{"formula": "KYHg2F8", "sg": "Pmmm", "xc": "r²SCAN", "distance to the next valence band [eV]": 0.03}
{"formula": "SrNbSbO6", "sg": "P-31c", "xc": "r²SCAN", "distance to the next valence band [eV]": 0.00}
{"formula": "FrPaAs2", "sg": "R-3m", "xc": "r2SCAN+rVV10", "distance to the next valence band [eV]": 0.19}
{"formula": "BaAg2Se2", "sg": "P-3m1", "xc": "r2SCAN+rVV10", "distance to the next valence band [eV]": 0.00}
{"formula": "C11H13BrN2O2", "sg": "P21", "xc": "r2SCAN+rVV10", "distance to the next valence band [eV]": 0.00}
{"formula": "CdZn(SeCN)4", "sg": "I-4", "xc": "r²SCAN", "distance to the next valence band [eV]": 0.01}
{"formula": "CaAsO3", "sg": "P1", "xc": "r²SCAN", "distance to the next valence band [eV]": 1.08}
{"formula": "Nb3Ni5Sb5", "sg": "C2", "xc": "r²SCAN", "distance to the next valence band [eV]": 0.25}
{"formula": "In2SnS4", "sg": "Cmcm", "xc": "r²SCAN", "distance to the next valence band [eV]": 0.16}
{"formula": "Cs3AtO4", "sg": "Imm2", "xc": "r2SCAN+rVV10", "distance to the next valence band [eV]": 0.59}
{"formula": "NaBS2O8", "sg": "P2/c", "xc": "r²SCAN", "distance to the next valence band [eV]": 0.04}
{"formula": "Tl3Al2(PO4)3", "sg": "Pnma", "xc": "r²SCAN", "distance to the next valence band [eV]": 0.00}